Computed values

KTlCdSnS4 [I222] by HSE06+BSE → lowest direct exciton binding energy 0.407 eV, energy of the first bright exciton 3.004 eV, refractive index at 589 nm including excitonic effects 2.789
tetragonal ReCs$_3$O$_4$ [I$\bar{4}$2m, no. 121] by HSE06+BSE → lowest direct exciton binding energy 2.310 eV
triclinic C$_8$H$_6$Cl$_4$ [P$\bar{1}$, no. 2], on the lattice of C8H6Br4 by HSE06+BSE → lowest direct exciton binding energy 1.785 eV, energy of the first bright exciton 3.493 eV, refractive index at 589 nm including excitonic effects 1.849
SrGeP2O8 [C2/m], +1.2% biaxial strain in the (001) plane by HSE06+BSE → lowest direct exciton binding energy 1.268 eV, power reflection coefficient at 589 nm 7.468 %, optical constant n at 589 nm 1.752
rhombohedral NaNO$_3$ [R32, no. 155] by HSE06+BSE → lowest direct exciton binding energy 4.836 eV, energy of the first bright exciton 4.673 eV